{"compound": "orthorhombic CaZn", "space_group": "Pnma, orthorhombic", "method": "DFT (r2SCAN)", "unscreened plasma energy of the conduction electrons [eV]": 4.55, "lowest principal unscreened plasma frequency [eV]": 3.40, "position of the lowest plasmon resonance [eV]": 10.50, "Q_LSP (−ε′/ε″) at 633 nm": 1.4, "solar absorptance αs (opaque) [%]": 26, "fraction of daylight transmitted by a 10-nm-thick film [%]": 47}
{"compound": "monoclinic PdAgBr₆", "space_group": "C2/m, monoclinic", "system": "+1% biaxial strain parallel to (001)", "method": "PBEsol+DMFT", "largest persistent d-electron local moment in the paramagnet [Bohr magnetons]": 0.000, "maximum equal-time d-shell moment [Bohr magnetons]": 0.990, "mass enhancement factor": 1.003}
{"compound": "orthorhombic Ba₂GeS₃F₂", "space_group": "Pnma, orthorhombic", "system": "evaluated at temperature T = 600 K", "method": "DFT (r2SCAN)", "lattice thermal conductivity κL of an individual 100 nm crystallite along the a axis [W m-1 K-1]": 1.5, "lattice thermal conductivity along the b axis within a single 100 nm grain [W m-1 K-1]": 0.96, "grain-interior phonon thermal conductivity parallel to c at 100 nm grain size [W m-1 K-1]": 0.94}
{"compound": "trigonal AgScS₂", "space_group": "P3m1, trigonal", "method": "DFT (r2SCAN)", "atomic volume [A^3/atom]": 21}
{"compound": "orthorhombic InGa₄Te₇", "space_group": "Pmn2₁, orthorhombic", "method": "r2SCAN+rVV10", "In 5s electron count per atom (filled states)": 1.6, "occupied In 5s band center relative to the valence band maximum [eV]": -3.87, "In 5p electron count per atom (filled states)": 1.4, "Ga 4s electron count per atom (filled states)": 1.2, "occupied Ga 4s band center relative to the valence band maximum [eV]": -7.10, "Ga 4p electron count per atom (filled states)": 1.9}
{"compound": "LaTaAsO", "space_group": "P4/nmm", "method": "DFT (r2SCAN)", "theoretical density [g cm⁻³]": 8.76}
{"compound": "rhombohedral La₈P₃Te₃S", "space_group": "R-3m, rhombohedral", "method": "r2SCAN+rVV10", "mean net atomic charge of La from Bader analysis [e]": 1.45, "mean net atomic charge of P from Bader analysis [e]": -1.94, "mean net atomic charge of Te from Bader analysis [e]": -1.40, "mean net atomic charge of S from Bader analysis [e]": -1.54}
{"compound": "triclinic Ba₈Pt₈Te₈SeO₄₇", "space_group": "P1, triclinic", "system": "(11-1) slab", "method": "DFT (r2SCAN)", "remark": "may be polar", "surface formation energy [J m⁻²]": 1.0}
{"compound": "AlSb (111)B with a GeSb₂Te₄ (0001) overlayer", "method": "r2SCAN+rVV10", "ideal work of separation (W_sep) [J m⁻²]": 0.464, "minimum interfacial distance [angstrom]": 2.68, "interface dipole (ID) [eV]": -0.293}
{"compound": "monoclinic Th(NO₃)₂(OH)₂·2H₂O", "space_group": "C2/c, monoclinic", "method": "r2SCAN+rVV10", "electron band mass [m_0]": 6.40}
{"compound": "Ca2IrZnO6", "space_group": "C2/m", "method": "v2-sregTM", "magnetic moment [μB per atom]": 0.3}
{"compound": "monoclinic Fe₄Ni₅Pt", "space_group": "C2/m, monoclinic", "method": "DFT (r2SCAN)", "absolute value of the spin moment μS at the Ni site (SOC included) [Bohr magnetons]": 0.82, "absolute value of the spin moment μS at the Pt site (SOC included) [Bohr magnetons]": 0.37, "total spin magnetization with SOC [μB per formula unit]": 15.89}
{"compound": "tetragonal Ba₂CaO₂I₂", "space_group": "I4/mmm, tetragonal", "method": "r2SCAN+rVV10", "atomic volume [A^3/atom]": 27}
{"compound": "trigonal TaMoS₃Te", "space_group": "P3m1, trigonal", "method": "r2SCAN+SOC", "remark": "doubtful: a missing or small moment may come from starting with too little spin, or none", "density of states N(E) averaged over approximately EF ± 0.2 eV [states/eV per atom]": 0.575, "maximum spin magnetic moment on a single atom [Bohr magnetons]": 0.014}
{"compound": "InGaSb₂ (100) [zincblende (110)] with a MgF₂ (110) overlayer", "method": "r2SCAN+rVV10", "ideal work of separation (W_sep) [J m⁻²]": 0.616, "minimum interfacial distance [angstrom]": 2.37, "interface dipole (ID) [eV]": 0.376}
{"compound": "monoclinic MnIrTe₄", "space_group": "P2/m, monoclinic", "method": "r2SCAN+rVV10", "volume scaling exponent of the magnetic moment": 0.74, "K [GPa]": 44.1}